- BeGeAs2 in I-42d: r2SCAN+rVV10 r2SCAN-BTE phonon thermal conductivity at 300 K, maximised over all directions 47.66 W m-1 K-1
- Li3Sm3Te2O12 in Ia-3d: r²SCAN r2SCAN-BTE phonon thermal conductivity at 300 K, maximised over all directions 6.30 W m-1 K-1
- LiZnGaGeP2S2 in P-421m: r²SCAN r2SCAN-BTE phonon thermal conductivity at 300 K, maximised over all directions 18.23 W m-1 K-1
- silver magnesium aluminum sulfide (AgMg2AlS4) in I-42m: r²SCAN r2SCAN-BTE phonon thermal conductivity at 300 K, maximised over all directions 3.82 W m-1 K-1, κ_L (avg., isotopically pure, 300 K, r2SCAN-BTE) 3.72 W m-1 K-1, r2SCAN BTE 4ph share of heat-carrying phonon scattering at T = 300 K 23.2 %, phonon mean free path at 50% cumulative lattice thermal conductivity at 300 K (BTE, r2SCAN) 42.2 nm, BTE-calculated LTC along the a axis at 300 K using r2SCAN 3.61 W m-1 K-1, component of the lattice thermal conductivity tensor along b at 300 K (DFT-r2SCAN, BTE) 3.61 W m-1 K-1
- ordered ZnTe0.5Se0.5 in I-42d, temperature: 300: r2SCAN+rVV10 r2SCAN-BTE phonon thermal conductivity at 300 K, maximised over all directions 11.66 W m-1 K-1, κ_L (avg., isotopically pure, 300 K, r2SCAN-BTE) 12.04 W m-1 K-1, r2SCAN BTE 4ph share of heat-carrying phonon scattering at T = 300 K 15.3 %, phonon mean free path at 50% cumulative lattice thermal conductivity at 300 K (BTE, r2SCAN) 118.1 nm, BTE-calculated LTC along the a axis at 300 K using r2SCAN 11.66 W m-1 K-1, component of the lattice thermal conductivity tensor along b at 300 K (DFT-r2SCAN, BTE) 11.66 W m-1 K-1
- calcium indium oxide (CaIn2O4) in Fd-3m: r²SCAN r2SCAN-BTE phonon thermal conductivity at 300 K, maximised over all directions 14.68 W m-1 K-1
- zinc iron sulfide (ZnFeS2) in P-4m2, temperature: 300: r²SCAN (remark: without scattering by spins) r2SCAN-BTE phonon thermal conductivity at 300 K, maximised over all directions 29.19 W m-1 K-1, κ_L (avg., isotopically pure, 300 K, r2SCAN-BTE) 30.07 W m-1 K-1, BTE-calculated LTC along the a axis at 300 K using r2SCAN 27.62 W m-1 K-1, component of the lattice thermal conductivity tensor along b at 300 K (DFT-r2SCAN, BTE) 27.62 W m-1 K-1, κ_L along c at 300 K (r2SCAN-BTE) 29.19 W m-1 K-1
- Te2O5 in P21: r²SCAN r2SCAN-BTE phonon thermal conductivity at 300 K, maximised over all directions 9.05 W m-1 K-1, r2SCAN isotope effect P = (κ_pure − κ_nat)/κ_nat on the lattice thermal conductivity at 300 K 1.12 %
- tin iridium oxide (Sn7Ir3O20) in Cmmm, temperature: 300: r²SCAN (remark: without scattering by spins) r2SCAN-BTE phonon thermal conductivity at 300 K, maximised over all directions 35.07 W m-1 K-1, κ_L (avg., isotopically pure, 300 K, r2SCAN-BTE) 30.68 W m-1 K-1, BTE-calculated LTC along the a axis at 300 K using r2SCAN 26.82 W m-1 K-1, component of the lattice thermal conductivity tensor along b at 300 K (DFT-r2SCAN, BTE) 27.13 W m-1 K-1, κ_L along c at 300 K (r2SCAN-BTE) 35.07 W m-1 K-1
- B4 MgSe, temperature: 300, grain: 1: r²SCAN r2SCAN-BTE phonon thermal conductivity at 300 K, maximised over all directions 27.44 W m-1 K-1, κ_L (avg., isotopically pure, 300 K, r2SCAN-BTE) 27.38 W m-1 K-1, r2SCAN BTE 4ph share of heat-carrying phonon scattering at T = 300 K 18.5 %, phonon mean free path at 50% cumulative lattice thermal conductivity at 300 K (BTE, r2SCAN) 87.0 nm, BTE-calculated LTC along the a axis at 300 K using r2SCAN 23.52 W m-1 K-1, component of the lattice thermal conductivity tensor along b at 300 K (DFT-r2SCAN, BTE) 23.52 W m-1 K-1